Simulation summary

Within PET-OMat-S (machine-learned potential), GdScIr$_{4}$ (F-43m, No. 216) is found to have a unit cell volume of 423.6 Å³ and a number of formula units Z of 4.
Within DFT (PBEsol), Ti$_{4}$NbMo$_{5}$ (P4/mmm, No. 123) is found to have a unit cell volume (10 atoms) of 154.8 Å³.
Within r²SCAN+rVV10, FeSc$_{2}$TaS$_{6}$ (Imma, No. 74) is found to have a unit cell volume of 1629 Å³, a number of atoms in the cell of 80 and a volume per atom of 20.36 Å³.
Within r2SCAN meta-GGA, triclinic potassium lead thorium fluoride (K₃Pb₅ThF₁₇) (No. 1) is found to have a unit cell volume of 428.7 Å³, a number of atoms in the cell of 26 and a volume per atom of 16.49 Å³.
Within r2SCAN meta-GGA, BaLaPt$_{8}$B$_{2}$ (P6/mmm, No. 191) is found to have a unit cell volume of 203.9 Å³ and a number of atoms in the cell of 12.
Within PET-MAD-S 1.6 (machine-learned potential), TaVSi (P3m1, No. 156) is found to have a unit cell volume of 46.91 Å³ and a number of formula units Z of 1.
MnFe$_{3}$Al$_{4}$ (I4/mmm, No. 139) was studied in r2SCAN meta-GGA, where its unit cell volume equals 205.3 Å³ and its number of formula units Z equals 2.
Within DFT (PBEsol), cubic BaFeO$_{3}$ is found to have a unit cell volume of 58.68 Å³, a number of atoms in the cell of 5 and a volume per atom of 11.74 Å³.
Within DFT (PBEsol), ordered Ba$_{0.5}$Sr$_{0.5}$FCl (R-3m, No. 166) is found to have a unit cell volume (hexagonal axes, 18 atoms) of 451.7 Å³.
RbMoIn2F6 (Fm-3m) was studied in DFT (PBE), where its unit cell volume equals 832.1 Å³ and its number of formula units Z equals 4.
VOsPt2 (P4/mmm) was studied in r²SCAN+rVV10, where its unit cell volume (Z = 1) equals 56.71 Å³ and its volume per atom equals 14.18 Å³.
Within BLYP, zircon terbium orthovanadate is found to have a unit cell volume (Z = 4) of 339.8 Å³.